{"formula": "CsAs3O8", "sg": "C2/c", "xc": "r2SCAN with the gap of HSE06, with independent particles", "largest principal value of the long-wavelength refractive index n_∞": 1.74, "single-oscillator energy E_0 [eV]": 11.5}
{"formula": "TiLa2O5", "sg": "Pnma", "xc": "r2SCAN with the gap of HSE06, with independent particles", "largest principal value of the long-wavelength refractive index n_∞": 1.99, "single-oscillator energy E_0 [eV]": 9.4}